Pt5ZnAl2 (Cmmm)
functional: DFT-r2SCAN
unit-cell volume (Z = 2): 231.7 Å³

HfMoO4(SeO3) (P3)
functional: r²SCAN+D4
unit cell volume (10 atoms): 174.2 Å³

Na2LaYS4 (P2/m)
functional: DFT-r2SCAN
volume of the conventional unit cell: 193.0 Å³
number of atoms in the cell: 8

BaAuSbSe3 (P21/m)
functional: DFT-r2SCAN
volume of the unit cell: 335.6 Å³
number of formula units Z: 2

In2AlP3 (P3m1)
functional: DFT-PBEsol
cell volume: 141.9 Å³
number of atoms in the cell: 6
volume per atom: 23.65 Å³

CsInO2 (R-3m)
functional: DFT-r2SCAN
unit cell volume (hexagonal axes, Z = 3): 203.9 Å³

MoTaW2 (P4/mmm)
functional: DFT-PBEsol
cell volume V: 64.08 Å³
number of formula units Z: 1
volume per atom: 16.02 Å³

InAl3N2P2 (P3m1)
functional: rMS-RPBEl
volume of the unit cell (8 atoms): 131.4 Å³

purple plague (gold dialuminide)
functional: DFT-PBEsol
cell volume V (12 atoms): 216.3 Å³
volume per atom: 18.03 Å³

MgAg2Al2 (C2/m)
functional: r²SCAN+rVV10
unit cell volume (Z = 2): 172.4 Å³

Sr3SiO5 (I4/mcm)
functional: DFT-r2SCAN
volume of the unit cell (36 atoms): 509.8 Å³

VTl2F4 (I4/mmm)
functional: DFT-r2SCAN
volume of the unit cell (14 atoms): 239.1 Å³